HSE06 predicts that ZrSnO4 in Pca2_1, #29 has a theoretical band gap of 4.60 eV.
r²SCAN gives Ti6AuC4 in Cmcm, #63 a permittivity at 633 nm (ε1) of 4.7 and a permittivity at 633 nm (ε2) of 15.
r2SCAN+rVV10 with HSE06 band edges gives F on Se's site in Zn3In2Se6 in R3 (site 9b at 0.04 0.37 0.46, in the growth that favours it most) a formation energy with Fermi level at valence band top (charge +1) of 0.08 eV and a formation energy with Fermi level at valence band top (charge -1) of 2.41 eV.
r2SCAN and r2SCAN+rVV10 gives ThP2S6 in P4_2/m, #84 a highest polar longitudinal frequency of 633 cm-1.